- Pd2Ag5Au4 (space group P2/m): DFT (r2SCAN) energy above hull 61 meV/atom, cohesive energy 3.34 eV/atom, states at Fermi level 0.29 per eV per atom, unenhanced Sommerfeld coefficient 7.6 mJ/(mol K²), density 13.42 g/cm³, formation energy with spin-orbit coupling -0.049 eV/atom
- RhPt6Au (space group C2/m): DFT (r2SCAN) energy above hull 38 meV/atom, cohesive energy 5.34 eV/atom, states at Fermi level 1.16 per eV per atom, unenhanced Sommerfeld coefficient 21.92 mJ/(mol K²), density 19.78 g/cm³, formation energy with spin-orbit coupling 0.022 eV/atom
- YNi4Sn2 (space group I4/mcm): DFT (r2SCAN) energy above hull 5 meV/atom, cohesive energy 4.56 eV/atom, states at Fermi level 0.59 per eV per atom, unenhanced Sommerfeld coefficient 9.73 mJ/(mol K²), density 8.31 g/cm³, formation energy with spin-orbit coupling -0.385 eV/atom
- Ta3Nb2Ru (space group Imma): DFT (r2SCAN) energy above hull 14 meV/atom, cohesive energy 7.38 eV/atom, states at Fermi level 0.77 per eV per atom, unenhanced Sommerfeld coefficient 10.86 mJ/(mol K²), density 13.42 g/cm³, formation energy with spin-orbit coupling -0.218 eV/atom
- CaLaGa2 (space group Fm-3m): DFT (r2SCAN) energy above hull 77 meV/atom, cohesive energy 3.49 eV/atom, states at Fermi level 0.65 per eV per atom, unenhanced Sommerfeld coefficient 6.16 mJ/(mol K²), density 5.15 g/cm³
- La3MgIr2 (space group Ibam): DFT (r2SCAN) energy above hull 7 meV/atom, cohesive energy 5.29 eV/atom, states at Fermi level 0.56 per eV per atom, unenhanced Sommerfeld coefficient 7.98 mJ/(mol K²), density 8.10 g/cm³, formation energy with spin-orbit coupling -0.638 eV/atom
- Zr5GaBi3 (space group P6_3/mcm): DFT (r2SCAN) energy above hull 0.0 meV/atom, cohesive energy 4.82 eV/atom, states at Fermi level 0.40 per eV per atom, unenhanced Sommerfeld coefficient 8.55 mJ/(mol K²), density 9.55 g/cm³, formation energy with spin-orbit coupling -0.553 eV/atom
- Sr3Ni4Sn4 (space group I-43m): DFT (r2SCAN) energy above hull 50 meV/atom, cohesive energy 3.80 eV/atom, states at Fermi level 0.24 per eV per atom, unenhanced Sommerfeld coefficient 6.3 mJ/(mol K²), density 6.55 g/cm³, formation energy with spin-orbit coupling -0.433 eV/atom
- BaIrZn2Ge (space group P4/mmm): DFT (r2SCAN) energy above hull 71 meV/atom, cohesive energy 3.63 eV/atom, states at Fermi level 0.54 per eV per atom, unenhanced Sommerfeld coefficient 6.40 mJ/(mol K²), density 7.79 g/cm³, formation energy with spin-orbit coupling -0.434 eV/atom
- Sc2PtAg (space group P4/mmm): DFT (r2SCAN) energy above hull 28 meV/atom, cohesive energy 4.96 eV/atom, states at Fermi level 0.65 per eV per atom, unenhanced Sommerfeld coefficient 6.16 mJ/(mol K²), density 8.68 g/cm³, formation energy with spin-orbit coupling -0.796 eV/atom
- Zr6AgIn (space group Pm-3): DFT (r2SCAN) energy above hull 31 meV/atom, cohesive energy 5.08 eV/atom, states at Fermi level 0.94 per eV per atom, unenhanced Sommerfeld coefficient 17.68 mJ/(mol K²), density 7.33 g/cm³
- NbMn12 (space group I-4m2): DFT (r2SCAN) energy above hull 107 meV/atom, cohesive energy 3.38 eV/atom, states at Fermi level 0.38 per eV per atom, unenhanced Sommerfeld coefficient 11.6 mJ/(mol K²), density 6.55 g/cm³
- NbNi3Se4 (space group P-43m): DFT (r2SCAN) energy above hull 60 meV/atom, cohesive energy 4.33 eV/atom, states at Fermi level 0.32 per eV per atom, unenhanced Sommerfeld coefficient 6.08 mJ/(mol K²), density 5.78 g/cm³
- Ti2Pt2In (space group P42/mnm): DFT (r2SCAN) energy above hull 0.0 meV/atom, cohesive energy 5.50 eV/atom, states at Fermi level 0.61 per eV per atom, unenhanced Sommerfeld coefficient 7.15 mJ/(mol K²), density 11.67 g/cm³, formation energy with spin-orbit coupling -0.864 eV/atom
- Ta2NbAu (space group Cmmm): DFT (r2SCAN) energy above hull 70 meV/atom, cohesive energy 6.50 eV/atom, states at Fermi level 0.70 per eV per atom, unenhanced Sommerfeld coefficient 6.56 mJ/(mol K²), density 15.28 g/cm³, formation energy with spin-orbit coupling -0.069 eV/atom
- Sr3Ca2Rh2 (space group C2/m): DFT (r2SCAN) energy above hull 52 meV/atom, cohesive energy 3.13 eV/atom, states at Fermi level 0.50 per eV per atom, unenhanced Sommerfeld coefficient 8.26 mJ/(mol K²), density 4.03 g/cm³
- YMg2Sn2 (space group P4/mmm): DFT (r2SCAN) energy above hull 146 meV/atom, cohesive energy 3.17 eV/atom, states at Fermi level 0.35 per eV per atom, unenhanced Sommerfeld coefficient 4.15 mJ/(mol K²), density 4.93 g/cm³, formation energy with spin-orbit coupling -0.358 eV/atom
- Pd6AuZn5 (space group Immm): DFT (r2SCAN) energy above hull 0.0 meV/atom, cohesive energy 3.49 eV/atom, states at Fermi level 0.21 per eV per atom, unenhanced Sommerfeld coefficient 5.8 mJ/(mol K²), density 11.22 g/cm³, formation energy with spin-orbit coupling -0.535 eV/atom
- Ca4Mg3Ag (space group P4/mmm): DFT (r2SCAN) energy above hull 42 meV/atom, cohesive energy 2.16 eV/atom, states at Fermi level 0.79 per eV per atom, unenhanced Sommerfeld coefficient 14.88 mJ/(mol K²), density 2.39 g/cm³
- Ti2Ni2Sb (space group P4/mbm): DFT (r2SCAN) energy above hull 102 meV/atom, cohesive energy 4.68 eV/atom, states at Fermi level 0.46 per eV per atom, unenhanced Sommerfeld coefficient 5.45 mJ/(mol K²), density 7.48 g/cm³, formation energy with spin-orbit coupling -0.437 eV/atom
- Cs2Au2VTe4 (space group C222): r²SCAN+rVV10 energy above hull 69 meV/atom, cohesive energy 3.32 eV/atom, states at Fermi level 0.30 per eV per atom, unenhanced Sommerfeld coefficient 6.39 mJ/(mol K²), density 6.62 g/cm³, formation energy with spin-orbit coupling -0.634 eV/atom
- Ta2V4In3C3 (space group C2/c): DFT (r2SCAN) energy above hull 29 meV/atom, cohesive energy 5.82 eV/atom, states at Fermi level 0.52 per eV per atom, unenhanced Sommerfeld coefficient 14.6 mJ/(mol K²), density 9.27 g/cm³, formation energy with spin-orbit coupling -0.439 eV/atom
- Ti2RhC (space group R-3m): DFT (r2SCAN) energy above hull 116 meV/atom, cohesive energy 6.41 eV/atom, states at Fermi level 0.59 per eV per atom, unenhanced Sommerfeld coefficient 5.56 mJ/(mol K²), density 6.90 g/cm³
- UMnAl2 (space group Cmcm): DFT (r2SCAN) energy above hull 0.0 meV/atom, cohesive energy 4.25 eV/atom, states at Fermi level 0.87 per eV per atom, unenhanced Sommerfeld coefficient 8.20 mJ/(mol K²), density 8.37 g/cm³, formation energy with spin-orbit coupling -0.287 eV/atom
- Zr6FeCu (space group I4/mmm): DFT (r2SCAN) energy above hull 61 meV/atom, cohesive energy 5.36 eV/atom, states at Fermi level 0.70 per eV per atom, unenhanced Sommerfeld coefficient 13.12 mJ/(mol K²), density 6.95 g/cm³
- Y6Ni2Zn (space group Immm): DFT (r2SCAN) energy above hull 3 meV/atom, cohesive energy 4.21 eV/atom, states at Fermi level 0.88 per eV per atom, unenhanced Sommerfeld coefficient 18.63 mJ/(mol K²), density 5.34 g/cm³
- CeFe3B2 (space group Cmmm): DFT (r2SCAN) energy above hull 100 meV/atom, cohesive energy 5.24 eV/atom, states at Fermi level 0.60 per eV per atom, unenhanced Sommerfeld coefficient 8.46 mJ/(mol K²), density 7.90 g/cm³
- La6FeSn2 (space group P-62m): DFT (r2SCAN) energy above hull 27 meV/atom, cohesive energy 4.33 eV/atom, states at Fermi level 0.63 per eV per atom, unenhanced Sommerfeld coefficient 13.32 mJ/(mol K²), density 6.54 g/cm³, formation energy with spin-orbit coupling -0.469 eV/atom
- Sc2CoB6 (space group Pbam): DFT (r2SCAN) energy above hull 0.0 meV/atom, cohesive energy 6.30 eV/atom, states at Fermi level 0.24 per eV per atom, unenhanced Sommerfeld coefficient 5.04 mJ/(mol K²), density 4.34 g/cm³
- SrAu5Si2Bi (space group P4/mmm): DFT (r2SCAN) energy above hull 112 meV/atom, cohesive energy 3.62 eV/atom, states at Fermi level 0.36 per eV per atom, unenhanced Sommerfeld coefficient 7.65 mJ/(mol K²), density 10.35 g/cm³, formation energy with spin-orbit coupling -0.223 eV/atom
- NiIr (space group Pmmn): DFT (r2SCAN) energy above hull 56 meV/atom, cohesive energy 5.85 eV/atom, unenhanced Sommerfeld coefficient 4.82 mJ/(mol K²), density 16.55 g/cm³, formation energy with spin-orbit coupling 0.024 eV/atom
- Co5IrGa6 (space group Cmmm): DFT (r2SCAN) energy above hull 24 meV/atom, cohesive energy 4.21 eV/atom, states at Fermi level 0.27 per eV per atom, unenhanced Sommerfeld coefficient 7.8 mJ/(mol K²), density 10.35 g/cm³, formation energy with spin-orbit coupling -0.223 eV/atom